First-principles data

Formula, Space group, System, Theory, Remark, Result
NbHfTe4, "C2/m, #12", -, r2SCAN+rVV10, -, spontaneous magnetization 0.034 T; P(EF) 25 %
CaAg2V4O12, P4/nbm, -, DFT-r2SCAN, -, shear modulus 24.5 GPa; elastic modulus (E) 65.4 GPa; Poisson's ratio σ 0.33; D_calc 4.07 g cm⁻³; bulk modulus −V(∂P/∂V) 65.1 GPa; universal anisotropy factor AU 0.02
NiSnGe, Pnma, -, DFT-r2SCAN, -, Bader partial charge averaged over Ni sites -0.41 e; Bader partial charge averaged over Sn sites 0.41 e; Bader partial charge averaged over Ge sites 0.00 e
Rb2KUTe4, P2/m, -, r2SCAN+rVV10, -, conduction-band effective mass 3.50 m_e
Nb2Ni, I4/mcm, +2.4% biaxial strain in the (100) plane, DFT-PBEsol, -, min. optical phonon freq. at Γ (imag. as negative) 108.6 1/cm
IrTiP(210) surface, "Pnma, #62", "outermost layer P, subsurface Ti", DFT-r2SCAN, -, γ_surf 1.7 J/m^2
Mg3CuLiS4, "R3m, #160", -, DD-r2SCANH with spin-orbit coupling, -, "bandgap difference (lowest direct − fundamental, DD-r2SCANH) 0.30 eV"
Y5Ir2In4, Pbam, -, DFT-r2SCAN, -, resistivity–mean free path product along the worst axis 37.4 ×10⁻¹⁶ Ω m²
Pt2ErSi2, "P4/nmm, #129", -, DFT-r2SCAN, -, Er-projected mean phonon frequency 90 1/cm; Pt-projected mean phonon frequency 106 1/cm; Si-projected mean phonon frequency 314 1/cm
zinc-blende CoO, F-43m, -, DFT-HSE06, -, calculated minimum vertical gap between the valence and conduction bands 2.49 eV
BiGa4Au3Sr2, "C222, #21", -, MS-PBEl, -, electronic DOS in a window of about ±0.4 eV centered on the Fermi energy 0.368 states/eV per atom
In5AgTe8, "P-42m, #111", electrons, r2SCAN with spin–orbit coupling, "The undoped crystal's own electrons and holes change the coefficient by 10 μV/K or more up to 10¹⁸ per cm³ at 900 K, and the second set's often at heavier doping and lower temperature too. Those values hang on the gap, and on giving electrons and holes the same relaxation time. r2SCAN usually makes a gap too narrow. HSE06 gives these bands a gap of 0.90 eV", thermopower S with 1e+18 carriers/cm³ at 300 K -235 μV/K; thermopower S with 1e+19 carriers/cm³ at 300 K -116 μV/K; thermopower S with 1e+20 carriers/cm³ at 300 K -65 μV/K
Ga3Mn3V2, "Immm, #71", -, r2SCAN with spin–orbit coupling, -, magnetic hardness parameter κ 1.23; upper limit of the energy product 26 kJ/m³; total spin magnetisation (μ₀M_spin) 0.36 T
Sc2TlPS2, "P-3m1, #164", "start: r²SCAN, carriers: electrons", G₀W₀@r2SCAN, -, "G₀W₀ conduction-band effective mass in the light-mass direction 0.34 m_e; me* (G0W0, heaviest direction) 0.51 m_e; assured electron density-of-states effective mass (G0W0) 0.82 m_e; n-type Fermi surface complexity factor Nv*K* from G0W0 3.1; assured n-type complexity factor calculated with G0W0 3.1"
"glassy Hf-Al-O-N (cation ratio Hf:Al = 58:42, N/(N+O) = 0.35)", -, -, r2SCAN+rVV10, a learned potential made the glass, "cv (harmonic, 100 K) 0.124 J/g·K; cv (harmonic, 150 K) 0.190 J/g·K; cv (harmonic, 200 K) 0.246 J/g·K; cv (harmonic, 250 K) 0.290 J/g·K; cv (harmonic, 300 K) 0.324 J/g·K; cv (harmonic, 400 K) 0.370 J/g·K"
CdAgNa2Br6, "P1, #1", -, r2SCAN+rVV10, -, ΔE to next VB (same spin) 0.07 eV
Ag2SnS2Te, Cmc21, "(100) surface, 6.1 Å film", DFT-HSE06, -, calculated VBM–CBM gap 2.3 eV
AlIn3P4, "P-43m, #215", -, DFT-r2SCAN, signs depend on the cell's orientation, electronic contribution to the electro-optic coefficient r41 -2.31 pm/V
PdZnF5, "C2/c, #15", -, r2SCAN shifted to the HSE06 gap, -, "refractive index in the long-wavelength limit 1.91; ion-clamped dielectric constant 3.66; RI at 589 nm 2.13; long-wavelength refractive-index anisotropy 0.588; optical anisotropy Δn (589 nm) 1.009; E_onset (direct absorption, α = 1/μm) 3.01 eV"
Rb4GeSiO6, Cm, -, DFT-r2SCAN, -, energy above hull (E_hull) 16 meV/atom; cohesive energy (E_coh) 4.56 eV/atom; D_calc 3.96 g cm⁻³
In0.75Al0.25As/In0.75Al0.25As0.375P0.625 on InP(001), -, -, HSE06 with spin–orbit coupling, -, conduction band offset of In0.75Al0.25As0.375P0.625 with respect to In0.75Al0.25As 0.274 eV; valence band offset of In0.75Al0.25As with respect to In0.75Al0.25As0.375P0.625 0.290 eV; calculated bandgap of In0.75Al0.25As 0.878 eV; calculated bandgap of In0.75Al0.25As0.375P0.625 1.44 eV
CaF2, Fm-3m, La on Ca's site next to Y on Ca's site, DFT-HSE06, the host may rearrange around La_Ca–Y_Ca(-1); the host may rearrange around La_Ca(-2); some electrons of La_Ca(-2) may be the host's own; a lower state of La_Ca(-2) may be missing; the host may rearrange around Y_Ca(-1), binding energy Eb for EF at the CBM (positive if bound) 0.45 eV
C10H8ClMnN3O2(100) surface, "P-1, #2", "outermost layer 2 H, subsurface H", r2SCAN+rVV10, -, perpendicular relaxation of the outermost hydrogen atoms away from the slab's central plane 0.02 Å
stannite-type CdCu2SiTe4, -, +1.5% (001) biaxial strain, DFT-PBEsol, -, min. optical phonon freq. at Γ (imag. as negative) 41.69 1/cm
WNaRb2F6, "Fm-3m, #225", -, r2SCAN+U, -, closest W–F contact distance 2.07 Å; closest Na–F contact distance 2.24 Å; closest Rb–F contact distance 3.05 Å
NiTa2Se7, "C2/m, #12", -, r2SCAN+rVV10, -, sliding energy barrier 4.64 meV Å⁻²; interlayer sliding barrier (at the harder gap if there are two) 4.64 meV Å⁻²
GaAgP2S6, "C2, #5", -, r2SCAN with spin–orbit coupling, -, number density of carriers of each sign without doping at 900 K 3.9e+16 per cm³
Ti2I5Br, Amm2, -, r2SCAN+U+rVV10 shifted to the HSE06 gap, -, "calculated absorption onset energy minus bandgap 0.21 eV; E_onset (direct absorption, α = 10/μm) 2.75 eV; direct absorption coefficient at 589 nm 0.018 per μm; ideal PCE at 0.5 μm absorber thickness (direct transitions only) 15.3 %"
Zr2Ni12P7, P-6, -, DFT-r2SCAN, -, incompressibility 207 GPa
ZrLi2KCsTe4, "P2, #3", in the unit cell of CsKLi2ZrSe4, MS1, -, calculated lowest direct band-gap energy E_dir 1.769 eV
C11H18N2O3S2, P-1, -, r2SCAN+rVV10, -, splitting of the top two valence bands 0.05 eV
In2LaKBr6, "R3, #146", -, r2SCAN+rVV10, -, density of states effective mass for electrons 23 m_e; conduction-band effective DOS at 300 K 2.7e+21 per cm³; energy separation to the next conduction band 0.05 eV; hole effective mass mh* 3.6 m_e; hole DOS effective mass 4.6 m_e; effective DOS Nv (T = 300 K) 2.5e+20 per cm³